Simulation summary

ordered BeTe0.75Se0.25 [P-4m2] was studied in DD-RSH-CAM with spin-orbit coupling, where its calculated DD-RSH-CAM minimum direct gap minus fundamental gap equals 0.00 eV.
Within r²SCAN, Y2IrCuGa4 [Amm2] is found to have a maximum ρλ over the transport axes of 35.6 ×10⁻¹⁶ Ω m².
Cs2HgBr4 [P21/c] was studied in r2SCAN+rVV10 shifted to the HSE06 gap, where its energy at which direct absorption first reaches 1 per micrometre equals 3.69 eV, its calculated absorption threshold measured from the band-gap energy equals 0.03 eV, its energy at which direct absorption first reaches 10 per micrometre equals 4.07 eV, its 589 nm absorption coefficient due to k-conserving transitions equals 0.00 per μm and its photovoltaic efficiency limit of a 0.5 μm film from direct optical transitions equals 0.6 %.
LiCr2N3 [Cmcm] was studied in r2SCAN with spin–orbit coupling, where its Cr orbital moment for magnetization along the a axis equals -0.022 μB and its μ_orb of Cr (spins ∥ [0 1 −0.07]) equals -0.020 μB.
Within r²SCAN, La8CuSi2 [C2/m] is found to have a maximum ρλ over the transport axes of 41.6 ×10⁻¹⁶ Ω m².
Within r²SCAN, VMn4Ga3 [P4/mmm] is found to have a modulus of rigidity of 46.6 GPa, a Young's modulus of 120 GPa, a Poisson's coefficient ν of 0.29, a theoretical density of 7.01 g/cm^3, a bulk modulus of 93.0 GPa and an AU of 3.8.
Within r²SCAN, Mg4IrPd2 [R-3m] is found to have a DOS at EF with SOC of 0.31 per eV per atom.
Within Boltzmann equation in the hybrid HSE06, YTi2O5 [Pmn21] (remark: without scattering by spins, k-mesh untested) is found to have a lattice thermal conductivity anisotropy ratio κ_max/κ_min at 300 K (BTE, HSE06) of 1.62, a κL along the lowest-κ direction at 300 K (HSE06, BTE) of 3.97 W/m·K and an average lattice thermal conductivity at 300 K (HSE06) of 4.91 W/m·K.